With r²SCAN+U, we obtain for Ti₄Fe₃CaO₁₂ (Im-3) a unit cell volume (Z = 2) of 418.4 Å³. Calculations on YLaN₂ (P4/mmm) with MACE-MPA-0 (machine-learned potential) yield a unit cell volume (Z = 1) of 67.62 Å³ and a volume per atom of 16.91 Å³. Calculations on GaCoZn₄O₇ (P6₃/mmc) with PBE+U yield a unit cell volume (26 atoms) of 304.5 Å³. Calculations on TiMoSSe3 (P3m1) with GFN1-xTB (tight binding) (remark: doubtful: it relaxed to a cell whose proportions differ from the given one's by over 8%) yield a unit cell volume of 115.4 Å³ and a number of atoms in the cell of 6. Calculations on ReCa₂LiO₆ (Fm-3m) with MACE-MPA-0 (machine-learned potential) yield a unit cell volume of 465.9 Å³ and a number of formula units Z of 4. With PBEsol, we obtain for Si₅C₂Sn₃ (Cm) a unit cell volume of 370.5 Å³ and a number of formula units Z of 2. Calculations on lime (CaO) with HSE06 yield a unit cell volume of 110.5 Å³ and a number of formula units Z of 4. Calculations on AlSe₂O₅F (P2/c) with r²SCAN+D4 yield a unit cell volume of 247.5 Å³ and a number of atoms in the cell of 18. Calculations on BeNi₄Si (P4/mmm) with r2SCAN yield a unit cell volume of 118.0 Å³, a number of formula units Z of 2 and a volume per atom of 9.830 Å³. With r2SCAN, we obtain for cobaltite (CoAsS) a unit cell volume of 172.4 Å³ and a number of formula units Z of 4. Calculations on Ni₅Co₇ (Pmm2) with EAM (force field) yield a unit cell volume (Z = 1) of 132.6 Å³. Calculations on Heusler FeCo₂Si with r²SCAN+rVV10 yield a unit cell volume (Z = 4) of 174.4 Å³. With PBEsol, we obtain for Al₄Pt₂Rh (R-3m) a unit cell volume (hexagonal axes) of 315.1 Å³ and a number of formula units Z of 3. With r2SCAN, we obtain for FeNaS₂ (Pna2₁) a unit cell volume of 368.2 Å³ and a number of atoms in the cell of 16. With rev-vdW-DF2, we obtain for BeTe (P-3m1) a unit cell volume (4 atoms) of 94.04 Å³. With PET-OMAD-S (machine-learned potential), we obtain for ordered CdSe₀.₂₅Te₀.₇₅ (R-3m) a unit cell volume (hexagonal axes, 24 atoms) of 619.0 Å³. With PET-MAD-S 1.6 (machine-learned potential), we obtain for PtSi (Pm-3m) a unit cell volume (Z = 1) of 28.63 Å³. With PBE+D3(BJ), we obtain for HfSTe (C2/m) a unit cell volume (12 atoms) of 308.3 Å³. Calculations on Zn₃NSb (Pm-3m) with PBE+D3(BJ) yield a unit cell volume of 77.28 Å³, a number of formula units Z of 1 and a volume per atom of 15.46 Å³. Calculations on NbMoCH (P4/mmm) with r2SCAN yield a unit cell volume (4 atoms) of 40.80 Å³. With HSE06, we obtain for SnB₂TiS₆ (R-3) a unit cell volume (hexagonal axes, Z = 3) of 607.7 Å³ and a volume per atom of 20.26 Å³. Calculations on cubic PbRbBr₃ with PBEsol yield a unit cell volume of 200.3 Å³, a number of atoms in the cell of 5 and a volume per atom of 40.06 Å³. Calculations on BaTa2O3(AsO4)2 (R-3m) with r2SCAN yield a unit cell volume (hexagonal axes) of 746.4 Å³ and a number of formula units Z of 3. With PBE, we obtain for rutile GeO2 (P42/mnm) a unit cell volume (6 atoms) of 58.52 Å³.